DFT results

r²SCAN gives hexagonal Hf₂BSb in P6₃/mmc, no. 194 a magnetic moment of 0.00 μB per formula unit. r²SCAN predicts that trigonal bismuth manganese oxide (Bi₃MnO₆) in P31c, no. 159 (remark: another spin order may be lower) has a magnetic moment of 4.0 μB per formula unit. HSE06 gives NaCuO in I4/mmm a magnetic moment of 0.00 μB per formula unit. AM05 gives monoclinic sodium thallium iron oxide (Na₂TlFeO₄) in P2/m, no. 10 a magnetic moment of 0.00 μB per formula unit. PBEsol gives CaCu5-type YNi₅ a magnetic moment of 1.37 μB per formula unit. PBE+U gives AgFe2BiO4 in P4/nmm a magnetic moment of 0.00 μB per formula unit. PBE predicts that tetragonal cesium barium ruthenium phosphide (CsBaRu₄P₄) in P4/mmm, no. 123 has a magnetic moment of 0.00 μB per formula unit. HSE06 gives monoclinic strontium lanthanum oxide (Sr₃La₄O₉) in Cc, no. 9 a magnetic moment of 0.00 μB per formula unit. HSEsol gives tetragonal lead zirconium oxide (PbZrO₄) in I4₁/a, no. 88 a magnetic moment of 0.00 μB per formula unit. PBEsol predicts that tetragonal intermetallic Ni₅PdCu₂ in I4/mmm, no. 139 (remark: another spin order may be lower) has a magnetic moment of 2.80 μB per formula unit. PBE gives monoclinic praseodymium rhodium germanide (Pr₂RhGe₂) in C2/m, no. 12 (remark: 4f moments left out) a magnetic moment of 0.00 μB per formula unit. r²SCAN+rVV10 predicts that monoclinic H₂TeO₄ in Pc, no. 7 has a magnetic moment of 0.00 μB per formula unit. r²SCAN predicts that V5MoGe2B in Amm2 has a magnetic moment of 0.00 μB per formula unit. r²SCAN gives tetragonal silver cadmium oxide (Ag₂CdO₄) in I4₁/amd, no. 141 a magnetic moment of 0.00 μB per formula unit. PBEsol gives hexagonal scandium indium nitride (Sc₂InN) in P6₃/mmc, no. 194 a magnetic moment of 0.00 μB per formula unit. r²SCAN gives orthorhombic KYP₂O₇ in Cmcm, no. 63 a magnetic moment of 0.00 μB per formula unit. PBEsol predicts that NbCo2Fe in P4/mmm (remark: not the ground state) has a magnetic moment of 5.04 μB per formula unit. r²SCAN+U predicts that monoclinic bismuth vanadium oxide (BiVO₄) in P2₁/c, no. 14 has a magnetic moment of 0.00 μB per formula unit. r²SCAN+U gives monoclinic calcium niobium molybdenum oxide (Ca₂NbMoO₆) in P2₁/c, no. 14 a magnetic moment of 0.00 μB per formula unit. PBE predicts that MoCo3 in Pm-3m has a magnetic moment of 0.33 μB per formula unit. r²SCAN gives hexagonal manganese molybdenum nitride (Mn₂MoN) in P-6m2, no. 187 (remark: another spin order may be lower) a magnetic moment of 3.82 μB per formula unit. r²SCAN+rVV10 gives orthorhombic Zn₂TeS in Pca2₁, no. 29 a magnetic moment of 0.00 μB per formula unit. r²SCAN predicts that monoclinic intermetallic Fe₇Ga₃ in C2/m, no. 12 has a magnetic moment of 17.35 μB per formula unit. HSE06 predicts that tetragonal intermetallic Fe₂Rh₆Al₃Ga in I4mm, no. 107 (remark: another spin order may be lower) has a magnetic moment of 9.10 μB per formula unit. PBEsol predicts that hexagonal TiWS₂Te₂ in P-6m2, no. 187 has a magnetic moment of 0.18 μB per formula unit. LDA gives cubic intermetallic TiTaMn₄ in F-43m, no. 216 (remark: other calculations of this phase find no net moment) a magnetic moment of 1.94 μB per formula unit. r²SCAN predicts that orthorhombic lead magnesium oxide (PbMg₂O₄) in Pbam, no. 55 has a magnetic moment of 0.00 μB per formula unit. r²SCAN+U gives trigonal Ag₂BaMnV₂O₈ in P-3, no. 147 (remark: the magnetic order is undecided) a magnetic moment of 5.00 μB per formula unit. r²SCAN predicts that monoclinic K₂S₃O₁₀ in C2, no. 5 has a magnetic moment of 0.00 μB per formula unit. PBE+U predicts that monoclinic silver nickel vanadium fluoride (Ag₂NiV₂F₁₄) in C2/m, no. 12 (remark: another spin order may be lower) has a magnetic moment of 4.01 μB per formula unit. r²SCAN predicts that Na2Ta4W5H11 in I4mm has a magnetic moment of 0.00 μB per formula unit. optB88-vdW predicts that triclinic Mg₂CuAs₂O₈ in P-1, no. 2 (remark: other calculations of this phase find no net moment) has a magnetic moment of 1.00 μB per formula unit.